At the DFT-HSE06 level, Br4Fr5I in Immm shows a unit-cell volume of 1096 Å³, a number of formula units Z of 2 and a volume per atom of 54.81 Å³. According to BEEF-vdW, NbVPd10 in C2/m has a unit-cell volume of 374.8 Å³, a number of formula units Z of 2 and a volume per atom of 15.62 Å³. At the revPBE level, O4TaW in Cmmm shows a unit-cell volume of 141.0 Å³ and a number of formula units Z of 2. According to vdW-DF-C09, cubic O3SrTi has a unit-cell volume (Z = 1) of 59.37 Å³. According to DFT (LDA), Cr3Si-type NiV3 has a unit-cell volume of 95.26 Å³ and a number of formula units Z of 2. At the DFT-PBEsol level, Ag2Cu7 in P-31m shows a unit-cell volume (9 atoms) of 113.6 Å³. At the r²SCAN+rVV10 level, CdCs2Te2 in Ibam shows a unit-cell volume (20 atoms) of 897.6 Å³ and a volume per atom of 44.88 Å³. At the r²SCAN+rVV10 level, FePd2Pt in Pmmm shows a unit-cell volume (4 atoms) of 57.54 Å³.